Calculated properties

formula; symmetry; case; theory; result
Ta₄Nb₅; I4/mmm; -; r2SCAN meta-GGA; "shear modulus μ 46.7 GPa; modulus of elasticity in tension 129 GPa; Poisson ratio (ν) 0.39; D_calc 12.2 g/cm3; inverse volume compressibility 188 GPa; universal anisotropy index A^U 0.24"
FeTa₂F₁₂; P-1; -; r2SCAN+U+rVV10; "mean Fe on-site force constant 189 N/m; mean Ta on-site force constant 748 N/m; mean F on-site force constant 167 N/m"
K4Re2OCl10; I4/mmm; -; r2SCAN+rVV10 shifted to the HSE06 gap; "static refractive index n(0) 1.91; high-frequency relative permittivity 3.65; index of refraction n for 589 nm light 2.01; long-wavelength Δn 0.241; birefringence at a wavelength of 589 nm 0.392; direct optical absorption onset E_onset at 1 μm⁻¹ 3.20 eV"
InGaSSe; R3m; neutral missing indium atom (v_In) (next to 1 Ga and 3 S), 32-atom simulation cell; r2SCAN+D3(BJ); "net μ_spin per cell 0.991 μB; maximum local spin moment 0.138 μB"
Hf₃Ru₄Ga; R-3m; 99Ru Mössbauer resonance; r2SCAN meta-GGA; average isomer shift relative to Ru metal -0.26 mm/s
Sc₆AsP₂S₃; C2/m; -; r2SCAN meta-GGA; bulk elastic modulus 99 GPa
Al2GaP3Ge3S3; P31m; -; r2SCAN+D3(BJ); V/N 21.9 Å³/atom
gallium tantalate; C2/m; T = 300 K; r2SCAN meta-GGA; "frequency at which the normalised accumulated lattice thermal conductivity for 100 nm crystallites reaches 50% 89 1/cm; frequency at which the normalised accumulated lattice thermal conductivity for 100 nm crystallites reaches 90% 300 1/cm"
CuV(PO₄)₂; P-1; -; r2SCAN+U+rVV10; "D_calc 3.91 g/cm3; E_hull (compound itself excluded from the hull) 8 meV atom⁻¹"
hexacyanocobaltic acid; P-31m; -; r2SCAN meta-GGA; V/N 12.4 Å³/atom
MgCu₃B; Amm2; -; MACE-MPA-0 (machine-learned potential); wavenumber of the lowest-lying optical phonon at the Brillouin zone centre (negative if imaginary) 64.36 1/cm
CoNi3; P-6m2; +0.5% biaxial strain in the (0001) plane; PBEsol+DMFT; "max. long-lived d moment (PM state) 1.026 μB; largest instantaneous d-shell moment m_inst 1.691 μB; mass enhancement m*/m 2.375"